DFT results

cubic intermetallic MgSr (Pm-3m) by DFT-HSE06 → unit cell volume 74.90 Å³, number of atoms in the cell 2
hexagonal intermetallic LaCu2 (P6/mmm) by DFT-PBE → cell volume (Z = 1) 62.93 Å³, volume per atom 20.98 Å³
hexagonal BPTi2 (P6_3/mmc) by DFT-PBEsol → volume of the conventional unit cell 104.5 Å³, number of atoms in the cell 8
monoclinic CGe5 (P2/m) by GFN1-xTB (tight binding) → volume of the unit cell (12 atoms) 243.1 Å³